Calculated properties

r²SCAN+U run on Ca6Ni5O15 [P21, No. 4], 600 K finished: median group velocity of heat-carrying phonons along the direction of lowest thermal conductivity = 2.3 km s⁻¹, median relaxation time of heat-carrying phonons along the lowest-κ direction = 3.2 ps
r²SCAN+U run on BaMn2O(PO4)2 [C2, No. 5], 600 K finished: median group velocity of heat-carrying phonons along the direction of lowest thermal conductivity = 1.4 km s⁻¹, median relaxation time of heat-carrying phonons along the lowest-κ direction = 2.8 ps
r²SCAN+U+rVV10 run on HfVBr6 [P-31m, No. 162], 600 K finished: median group velocity of heat-carrying phonons along the direction of lowest thermal conductivity = 0.80 km s⁻¹, median relaxation time of heat-carrying phonons along the lowest-κ direction = 5.0 ps
r²SCAN run on La4O4Se2S [Amm2], at 600 K finished: median group velocity of heat-carrying phonons along the direction of lowest thermal conductivity = 1.7 km s⁻¹, median relaxation time of heat-carrying phonons along the lowest-κ direction = 9.8 ps
r²SCAN+rVV10 run on Cs2Au2SnS4 [Fddd, No. 70], 300 K finished: median vg of heat-carrying phonons along the κ_max direction = 0.87 km s⁻¹, κ-weighted median phonon lifetime for transport along the most conductive direction = 7.3 ps
r²SCAN+U run on CaMnTeO6 [P312, No. 149], 600 K finished: median vg of heat-carrying phonons along the κ_max direction = 2.8 km s⁻¹, κ-weighted median phonon lifetime for transport along the most conductive direction = 5.1 ps
r²SCAN run on HoBi2O4Br [P4/mmm], at 600 K finished: median vg of heat-carrying phonons along the κ_max direction = 2.0 km s⁻¹, κ-weighted median phonon lifetime for transport along the most conductive direction = 6.7 ps
r²SCAN+rVV10 run on Ba2NiZrS5 [Cmc21, No. 36], 300 K finished: median group velocity of heat-carrying phonons along the direction of lowest thermal conductivity = 1.6 km s⁻¹, median relaxation time of heat-carrying phonons along the lowest-κ direction = 19 ps
r²SCAN+rVV10 run on AlSiTe3 [P-31m, No. 162], 600 K finished: median vg of heat-carrying phonons along the κ_max direction = 1.7 km s⁻¹, κ-weighted median phonon lifetime for transport along the most conductive direction = 8.3 ps
r²SCAN run on LaPS [Pnma, No. 62], 600 K finished: median vg of heat-carrying phonons along the κ_max direction = 2.3 km s⁻¹, κ-weighted median phonon lifetime for transport along the most conductive direction = 4.0 ps
r²SCAN+rVV10 run on La3Cu3Bi4 [I-43d, No. 220], 600 K finished: v_median of heat-carrying phonons = 2.0 km s⁻¹
r²SCAN run on Cs2Li3GaO4 [Ibam], at 300 K finished: median vg of heat-carrying phonons along the κ_max direction = 1.8 km s⁻¹, κ-weighted median phonon lifetime for transport along the most conductive direction = 1.9 ps
r²SCAN+rVV10 run on Si2Te3 [P-31m], at 600 K finished: median group velocity of heat-carrying phonons along the direction of lowest thermal conductivity = 1.1 km s⁻¹, median relaxation time of heat-carrying phonons along the lowest-κ direction = 17 ps
r²SCAN+rVV10 run on Sc2Te3 (scandium(III) telluride) [P21/m, No. 11], 600 K finished: median group velocity of heat-carrying phonons along the direction of lowest thermal conductivity = 1.2 km s⁻¹, median relaxation time of heat-carrying phonons along the lowest-κ direction = 17 ps
r²SCAN+rVV10 run on CrTeSe4 [P2/m], at 300 K finished: median group velocity of heat-carrying phonons along the direction of lowest thermal conductivity = 0.96 km s⁻¹, median relaxation time of heat-carrying phonons along the lowest-κ direction = 43 ps
r²SCAN run on CdAs2O6 [P-31m], at 600 K finished: median group velocity of heat-carrying phonons along the direction of lowest thermal conductivity = 2.2 km s⁻¹, median relaxation time of heat-carrying phonons along the lowest-κ direction = 5.4 ps
r²SCAN run on Ca3Cu2O4Cl2 [I4/mmm, No. 139], 300 K finished: median group velocity of heat-carrying phonons along the direction of lowest thermal conductivity = 1.4 km s⁻¹, median relaxation time of heat-carrying phonons along the lowest-κ direction = 2.5 ps
r²SCAN run on K2SmMoO4(PO4) [Ibca, No. 73], 300 K finished: v_median of heat-carrying phonons = 1.4 km s⁻¹
r²SCAN+rVV10 run on Ba2CaGa2As4 [C2/m, No. 12], 300 K finished: median vg of heat-carrying phonons along the κ_max direction = 1.4 km s⁻¹, κ-weighted median phonon lifetime for transport along the most conductive direction = 8.0 ps
r²SCAN run on Sc2(HPO3)3 [P63/m], at 300 K finished: median vg of heat-carrying phonons along the κ_max direction = 2.5 km s⁻¹
r²SCAN run on NbAu2 [P6/mmm, No. 191], 300 K (remark: These force constants put the top of the spectrum at 198 cm⁻¹, where frozen waves give 189, so the fit is doubtful) finished: median group velocity of heat-carrying phonons along the direction of lowest thermal conductivity = 1.6 km s⁻¹, median relaxation time of heat-carrying phonons along the lowest-κ direction = 10 ps
r²SCAN run on alpha-sodium metavanadate [C2/c, No. 15], 300 K finished: median group velocity of heat-carrying phonons along the direction of lowest thermal conductivity = 1.7 km s⁻¹
r²SCAN run on Sr2(SO3)(SO4) [Cm, No. 8], 300 K finished: v_median of heat-carrying phonons = 2.5 km s⁻¹
r²SCAN+U run on MnB2O4 [C2/c, No. 15], 300 K finished: median group velocity of heat-carrying phonons along the direction of lowest thermal conductivity = 2.6 km s⁻¹, median relaxation time of heat-carrying phonons along the lowest-κ direction = 6.2 ps
r²SCAN+rVV10 run on 4H-tin diselenide, 300 K finished: median group velocity of heat-carrying phonons along the direction of lowest thermal conductivity = 1.2 km s⁻¹, median relaxation time of heat-carrying phonons along the lowest-κ direction = 73 ps
r²SCAN+rVV10 run on AlSbSe4 [C2/m, No. 12], 300 K finished: median group velocity of heat-carrying phonons along the direction of lowest thermal conductivity = 1.2 km s⁻¹, median relaxation time of heat-carrying phonons along the lowest-κ direction = 61 ps
r²SCAN+rVV10 run on orthorhombic SiP2 [Pnma], at 600 K finished: median group velocity of heat-carrying phonons along the direction of lowest thermal conductivity = 1.6 km s⁻¹, median relaxation time of heat-carrying phonons along the lowest-κ direction = 32 ps
r²SCAN run on BaSn3O4 [P-62c, No. 190], 300 K finished: median vg of heat-carrying phonons along the κ_max direction = 2.0 km s⁻¹, κ-weighted median phonon lifetime for transport along the most conductive direction = 13 ps
r²SCAN+U+rVV10 run on V3O7 (trivanadium heptoxide) [Pmmn, No. 59], 300 K finished: median group velocity of heat-carrying phonons along the direction of lowest thermal conductivity = 1.7 km s⁻¹, median relaxation time of heat-carrying phonons along the lowest-κ direction = 6.8 ps
r²SCAN run on PdCuAsO [P4/nmm, No. 129], 300 K finished: median group velocity of heat-carrying phonons along the direction of lowest thermal conductivity = 1.1 km s⁻¹, median relaxation time of heat-carrying phonons along the lowest-κ direction = 27 ps
r²SCAN+U run on ScWO4 [Cmmm, No. 65], 600 K finished: median vg of heat-carrying phonons along the κ_max direction = 3.3 km s⁻¹, κ-weighted median phonon lifetime for transport along the most conductive direction = 3.0 ps
r²SCAN+rVV10 run on CrMoSe2S2 [P-6m2, No. 187], 300 K finished: median vg of heat-carrying phonons along the κ_max direction = 2.7 km s⁻¹, κ-weighted median phonon lifetime for transport along the most conductive direction = 31 ps